First-principles data

r²SCAN+rVV10 gives Li2TeCl6 in #136 a density of 2.86 g/cm³, an energy above competing phases of 32 meV/atom and a cohesive energy of 2.87 eV/atom.

the Wannier-Mott model (on r²SCAN's masses and permittivity) gives KSbS2 in #15 a radius of the exciton by the Wannier-Mott model of 9.2 Å and a binding energy of the exciton by the Wannier-Mott model of 0.152 eV.

DFT (r2SCAN) predicts that Ca2Co4GaP3 in #99 has a bulk modulus of 100 GPa.

mBJ predicts that YSc2N3 in #71 (remark: doubtful) has a mean electron mass of 0.33 electron masses.

r²SCAN+rVV10 predicts that Na2PbF6 in #148 has an energy above competing phases of 70 meV/atom.

DFT-LDA predicts that NaPd in #227 (remark: doubtful) has a density of states within about 0.2 eV of the Fermi level of 0.345 states/eV per atom.

r²SCAN+U predicts that FeF4 in #18 has a magnetisation of 0.00 T and a lead of parallel spins over the best other order of -3.9 meV per magnetic atom.

DFT (r2SCAN) gives LiZn4As3 in #73 an energy of formation of -0.32 eV per atom.

r²SCAN+rVV10 gives BaSrCu2 in #186 an energy of formation of -0.03 eV per atom.

r²SCAN, under hydrostatic pressure gives CuRu2O6 in #136 a bulk modulus under hydrostatic pressure of 218 GPa.

DFT (r2SCAN) gives Zr4InGe7 in #119 a shear modulus of 75.5 GPa and a Young's modulus of 186 GPa.

DFT (r2SCAN) predicts that TiMnAu in #129 has a net moment of 0.00 μB per atom.

DFT (r2SCAN) predicts that AuAg2Sn in #187 (remark: doubtful) has a resistivity at 300 K of 15.3 μΩ cm.

DFT (PBEsol) gives FeAs2 in #58 (P = 10 GPa) a lowest optical phonon at the zone centre (negative if imaginary) of 134.0 cm⁻¹, a mean lattice thermal conductivity at 300 K of 52.79 W/(m K) and a mean lattice thermal conductivity at 300 K with a single isotope of each element of 53.15 W/(m K).

r²SCAN+U gives SrBeWO5 in #15 an energy of formation of -2.75 eV per atom.

DFT (r2SCAN) gives Cs2NaFe3As4 in #72 a largest atomic moment of 3.03 μB, a magnetisation of 0.00 T and a lead of parallel spins over the best other order of -346 meV per magnetic atom.

DFT (r2SCAN) gives Pt4SbSe3 in #111 a net moment of 0.00 μB per atom.

PBEsol+DMFT at 600 K gives FeAlRh2O6 in P-6m2 (double counting: following, kelvin: 600) a magnetic ions' share of the states at the poorer edge of the gap by DMFT, taken as 0 if there is no gap or a wide band sets it of 1 %.

DFT (r2SCAN) gives CuZn2AlPo4 in #31 a net moment of 0.00 μB per atom.

DFT (r2SCAN) predicts that CdCu2 in #139 has a volume of 14.3 Å³ per atom.

hybrid DFT (HSE06) predicts that RbLiS in #129 has a calculated least direct gap of 4.03 eV.

DFT (r2SCAN) gives CdMnRhO4 in Imma a largest atomic moment of 3.36 μB, a magnetisation of 0.00 T and a lead of parallel spins over the best other order of -40 meV per magnetic atom.

PBE+U gives Rb3NiPd2F9 in #164 a density of 4.89 g/cm³.

an optimally tuned hybrid (PBE-based, with a spin-orbit correction) predicts that AgSbS2 in #227 has a calculated excess of the least direct gap over the band gap, by the optimally tuned hybrid of 0.88 eV.